Computed values

We ran PBE on TiNbVN3 in Imm2 and found that its volume of the unit cell is 117.4 Å³, its number of atoms in the cell is 12 and its volume per atom is 9.780 Å³.

We ran MS-PBEl on Hf$_{3}$In in Pm$\bar{3}$n and found that its volume of the unit cell (Z = 2) is 170.8 Å³.